DFT results

DFT-r2SCAN run on Tl₄As₂O₇ (#164) finished: As 4p electron count per atom (filled states) = 1.2, VBM-referenced center of mass of the occupied As 4p partial DOS = -4.89 eV, O 2p electron count per atom (filled states) = 4.9, VBM-referenced center of mass of the occupied O 2p partial DOS = -2.62 eV
DFT-HSE06 run on (C₄H₆O₄)(CH₄ON₂) (#15) finished: calculated smallest direct band-gap energy E_g,dir = 6.57 eV
DFT-r2SCAN run on LaPt₂ on a β-Ga₂O₃ (100) substrate finished: interface energy E_int = -1.66 J/m2
DFT-HSE06 run on Ru₂Mg₄LiH₁₃ (#194) finished: calculated bandgap = 4.5 eV
DFT-PBEsol run on scheelite-type zirconium germanate finished: unit-cell edge length a = 4.869 angstrom, unit-cell edge length c = 10.54 angstrom, crystal density = 6.061 g cm⁻³, ⟨d_NN⟩ = 1.840 angstrom, shortest center-to-vertex distance in the Zr coordination polyhedron = 2.137 angstrom, distance from zirconium to the furthest atom in its first coordination sphere = 2.259 angstrom; vs lab value: a = 4.871, c = 10.57 Å (scheelite)
r2SCAN shifted to the HSE06 gap run on Ba₂Ru₃O₁₀H (#19) finished: calculated absorption onset energy minus bandgap = 0.11 eV, threshold energy for direct absorption of 10 per micrometer = 1.96 eV, optical absorption coefficient for vertical transitions at a wavelength of 589 nm = 11 per μm, ideal PCE at 0.5 μm absorber thickness (direct transitions only) = 25.4 %
rVV10 run on VBr3 (C2/m), spins alternating (100) planes finished: magnetic moment = 0.0 μB per atom
DFT-r2SCAN run on RhV₃Hf₂ (#166) (remark: metallic, and in good metals electrons carry most of the heat) finished: electronic thermal conductivity from the Wiedemann–Franz law at room temperature = 30 W/mK, B/G = 2.49, longitudinal wave velocity = 5.18 km/s, transverse sound velocity = 2.65 km/s, Debye sound velocity v_D = 2.97 km/s, Debye temperature = 349 K, lower limit of lattice thermal conductivity = 0.91 W/mK